Simulation summary

When a LuS (100)/XeIF$_{7}$ (001) stack is calculated with r2SCAN+rVV10 with HSE06 band edges (remark: this method failed a lab check: a barrier's change between two metals on one substrate), the electron Schottky barrier is 1.31 eV and the hole Schottky barrier is 3.38 eV.

We ran r2SCAN+rVV10 with HSE06 band edges on a Sn (110)/SrCaGe (001) stack (remark: this method failed a lab check: a barrier's change between two metals on one substrate) and found that its electron Schottky barrier is 0.57 eV and its hole Schottky barrier is 0.28 eV.

We ran r2SCAN+rVV10 with HSE06 band edges on a Zr$_{5}$Ge$_{3}$ (0001)/La$_{2}$GeI$_{2}$ (0001) stack (remark: this method failed a lab check: a barrier's change between two metals on one substrate) and found that its electron Schottky barrier is -0.0810 eV and its hole Schottky barrier is 0.717 eV.

We ran r2SCAN+rVV10 with HSE06 band edges on Pm-3m LaZn(110) on C2/c Y2SiO5(20-1) (remark: this method failed a lab check: a barrier's change between two metals on one substrate) and found that its electron Schottky barrier is 1.68 eV and its hole Schottky barrier is 4.88 eV.

We ran r2SCAN+rVV10 with HSE06 band edges on an YH$_{2}$ (110)/Sb$_{2}$S$_{3}$ (101) stack (remark: this method failed a lab check: a barrier's change between two metals on one substrate) and found that its electron Schottky barrier is 0.295 eV and its hole Schottky barrier is 1.49 eV.

We ran r2SCAN with HSE06 band edges on Sm on BeTe(110) (remark: this method failed a lab check: a barrier's change between two contacts on one III–V crystal; this method failed a lab check: a barrier's change between two nitrides or other such compounds on Si or Ge; 4f levels left out) and found that its electron Schottky barrier is 1.23 eV and its hole Schottky barrier is 1.18 eV.

We ran r2SCAN+rVV10 with HSE06 band edges on an IrO$_{2}$ (100)/MgSb$_{2}$O$_{6}$ (100) stack (remark: this method failed a lab check: a barrier's change between two metals on one substrate) and found that its electron Schottky barrier is 0.446 eV and its hole Schottky barrier is 2.83 eV.

We ran r2SCAN with HSE06 band edges on Pt$_{5}$Ga$_{3}$/GaN (0001) (remark: this method failed its lab check) and found that its electron Schottky barrier is 1.29 eV and its hole Schottky barrier is 1.86 eV.

We ran r2SCAN with HSE06 band edges on LaSi/Si (001), with segregated Sr (remark: this method failed its lab check) and found that its electron Schottky barrier is 0.26 eV and its hole Schottky barrier is 0.86 eV.

We ran r2SCAN with HSE06 band edges on Ag/GaP (001) (remark: this method failed a lab check: a barrier's change between two contacts on one III–V crystal; this method failed a lab check: a barrier's change between two nitrides or other such compounds on Si or Ge) and found that its electron Schottky barrier is 1.43 eV and its hole Schottky barrier is 0.81 eV. In experiments on Ag on GaP, the Schottky barrier for electrons is 1.2 eV (300 K).

When amorphous Al0.6Sr0.4O1.3 on GaN is calculated with r2SCAN with hybrid band edges (remark: a learned potential made the glass; this method failed a lab check: barrier for electrons), the conduction band offset (insulator minus the semiconductor) is 2.00 eV.

When R-3 Mo3Te4(10-11) on P2/c ScNbO4(010) is calculated with r2SCAN+rVV10 with HSE06 band edges (remark: this method failed a lab check: a barrier's change between two metals on one substrate), the electron Schottky barrier is 1.78 eV and the hole Schottky barrier is 3.36 eV.

When a PtCoO$_{2}$ (11$\bar{2}$0)/Y$_{2}$SiO$_{5}$ (10$\bar{1}$) stack is calculated with r2SCAN+rVV10 with HSE06 band edges (remark: this method failed a lab check: a barrier's change between two metals on one substrate), the electron Schottky barrier is 3.07 eV and the hole Schottky barrier is 3.49 eV.

We ran r2SCAN with HSE06 band edges on Ta2Si on SiGe(001) and found that its electron Schottky barrier is 0.577 eV and its hole Schottky barrier is 0.457 eV.

We ran r2SCAN+rVV10 with HSE06 band edges on a TiN (100)/RbTmS$_{2}$ (10$\bar{1}$4) stack (remark: this method failed a lab check: a barrier's change between two metals on one substrate; 4f levels left out) and found that its electron Schottky barrier is 0.528 eV and its hole Schottky barrier is 2.65 eV.

When Fm-3m Au(110) on C2/m Ga2O3(100), fit 2 is calculated with r2SCAN+rVV10 with HSE06 band edges (remark: this method failed a lab check: a barrier's change between two metals on one substrate), the electron Schottky barrier is 0.669 eV and the hole Schottky barrier is 3.50 eV. In the lab, Au on Ga2O3 (β) shows a Schottky barrier for electrons of 1.71 eV (single crystal, (010) face, 300 K, inhomogeneous barrier, methods disagree, internal photoemission).

We ran r2SCAN+rVV10 with HSE06 band edges on a Nb$_{3}$Au (111)/AgCu$_{2}$PS$_{4}$ (010) stack (remark: this method failed a lab check: a barrier's change between two metals on one substrate) and found that its electron Schottky barrier is 1.75 eV and its hole Schottky barrier is 0.747 eV.

When ScSi on Si(001), with segregated Al is calculated with r2SCAN with HSE06 band edges (remark: this method failed its lab check), the electron Schottky barrier is 0.41 eV and the hole Schottky barrier is 0.71 eV.

We ran r2SCAN+rVV10 with HSE06 band edges on a Ru (0001)/BeSe (111)A stack (remark: this method failed a lab check: a barrier's change between two metals on one substrate) and found that its electron Schottky barrier is 1.26 eV and its hole Schottky barrier is 2.08 eV.

When Ag/Ge (111) is calculated with r2SCAN with HSE06 band edges, the electron Schottky barrier is 0.67 eV and the hole Schottky barrier is -0.02 eV. When Ag on Ge is measured, the Schottky barrier for electrons is 0.54 eV (300 K, n-type, highest reported value).

When Cmcm LaRh(111) on I4/mmm Ba2ZrO4(001), fit 2 is calculated with r2SCAN+rVV10 with HSE06 band edges (remark: this method failed a lab check: a barrier's change between two metals on one substrate), the electron Schottky barrier is 0.397 eV and the hole Schottky barrier is 4.21 eV.

We ran r2SCAN+rVV10 with HSE06 band edges on a β-W (111)/Ba$_{2}$NF (0001) stack (remark: this method failed a lab check: a barrier's change between two metals on one substrate) and found that its electron Schottky barrier is 1.22 eV and its hole Schottky barrier is 0.622 eV.

When single-layer WS$_{2}$ contacted by TiSe$_{2}$ is calculated with r2SCAN+rVV10 with HSE06 band edges (remark: this method failed a lab check: a barrier's change between two contacts, against spectra), the electron Schottky barrier is 1.59 eV and the hole Schottky barrier is 0.479 eV.